Computed values

| Formula | Symmetry | Case | Functional | Sommerfeld coefficient γ [mJ/(mol K²)] | experimental value |
|---|---|---|---|---|---|
| MoTi4HfSi4 | P4/m, #83 | - | PBEsol+DMFT | 12.50 | - |
| Fe3Sn2 | R-3m | - | PBEsol+DMFT | 120.00 | - |
| Ni2SSe | P42/mcm, #132 | - | PBEsol+DMFT | 14.292 | - |
| Pt3Fe3Nb2 | Pmmm, #47 | - | PBEsol+DMFT | 65.104 | - |
| InNiSc2 | P4/mmm, #123 | - | PBEsol+DMFT | 5.848 | - |
| Al3Pt4Ti | P4/mmm, #123 | - | PBEsol+DMFT | 11.664 | - |
| (100)-oriented NiCo2Ta surface | I-4m2, #119 | 5.4 Å thick layer | PBEsol+DMFT | 28.156 | - |
| ZnNiLa2C | P4/mmm, #123 | - | PBEsol+DMFT | 9.015 | - |
| PdLi2F3Br | Amm2, #38 | - | PBEsol+DMFT | 31.773 | - |
| (10-10)-oriented Al5NiSc3 surface | P-62m, #189 | 5.8 Å thick layer | PBEsol+DMFT | 26.505 | - |
| AlGa2Ni4Lu | R-3m, #166 | +0.5% isotropic strain within the (10-10) plane | PBEsol+DMFT | 8.848 | - |
| TaVSi4 | P4/nmm | 2 + 2 superlattice | PBEsol+DMFT | 5.118 | - |
| Ru | R-3m | - | PBEsol+DMFT | 2.420 | Ru (P63/mmc): Sommerfeld coefficient 2.95 mJ/(mol K²) |
| Co7Rh5 | P3m1, #156 | - | PBEsol+DMFT | 157.9 | - |
| CuCoAgTi | Pmmm, #47 | - | PBEsol+DMFT | 10.544 | - |
| (110)-oriented PdIrLa2 surface | Fm-3m, #225 | 10.1 Å thick layer | PBEsol+DMFT | 6.612 | - |
| (100)-oriented Ta2TiSi2 surface | P4/mbm, #127 | 6.6 Å thick layer | PBEsol+DMFT | 12.205 | - |
| Sn2AuNi3 | P6/mmm, #191 | same cell size and shape as Ni3InSn2 | PBEsol+DMFT | 11.346 | - |
| AuPd2W | R-3m, #166 | - | PBEsol+DMFT | 7.380 | - |
| Bi2Ni2YMg | P-3m1, #164 | - | PBEsol+DMFT | 7.716 | - |
| TiMgH6 | R-3, #148 | - | PBEsol+DMFT | 4.016 | - |
| MoWTaTi | Pm, #6 | - | PBEsol+DMFT | 10.792 | - |
| GaAl3Co4Ge4 | I4mm, #107 | - | PBEsol+DMFT | 24.74 | - |
| Ru5Rh3 | P2/m, #10 | - | PBEsol+DMFT | 21.880 | - |
| Sn3Ni2RhSc3 | P-62m, #189 | - | PBEsol+DMFT | 9.216 | - |
| Al2Co5Ti3 | P4/mmm, #123 | - | PBEsol+DMFT | 43.02 | - |
| Sn3RhLa | I4mm, #107 | - | PBEsol+DMFT | 4.115 | - |
| Nb6GeSb | Pm-3, #200 | superlattice period 1 + 1 | PBEsol+DMFT | 31.408 | - |
| MgCoGe | P4/nmm | (100) surface, 5.8 Å film | PBEsol+DMFT | 8.472 | - |
| MoRh5 | Cmmm | - | PBEsol+DMFT | 13.398 | - |
| L10 IrNb | - | -1.6% isotropic strain within the (100) plane | PBEsol+DMFT | 4.014 | - |
| Ni5Co4Ru | P3m1, #156 | - | PBEsol+DMFT | 126.4 | - |